First-principles data

Compound; Space group; Functional; Remark; Result
trigonal ordered Ge0.5Si0.5O2; P3121, No. 152; r²SCAN; signs depend on the cell's orientation; "linear electrooptic coefficient r11 (electronic only) -0.54 pm/V; linear electrooptic coefficient r41 (electronic only) 0.00 pm/V"
monoclinic ordered Mg0.5Cd0.5Se; Cm, No. 8; r2SCAN and r2SCAN+rVV10; signs depend on the cell's orientation; "linear electrooptic coefficient r11 (electronic only) 2.07 pm/V; linear electrooptic coefficient r42 (electronic only) -1.67 pm/V; linear electrooptic coefficient r23 (electronic only) -1.65 pm/V; linear electrooptic coefficient r31 (electronic only) -1.14 pm/V; linear electrooptic coefficient r53 (electronic only) -1.14 pm/V; linear electrooptic coefficient r62 (electronic only) -0.91 pm/V"